compound & space group & case & theory & best focus (BF) difference between two pitches on the photomask [nm] & dense-line contrast of the mask [%] \\
\hline
inverse Heusler Fe$_{2}$CoSi & F$\bar{4}$3m, cubic & gap: HSE06 & Meep, on r2SCAN & 6.2 & 98.4 \\